LDA, by the generalised Bloch theorem gives Cu7GaCr6O14 (R-3) a period of the spin spiral, by the generalised Bloch theorem of 11 Å.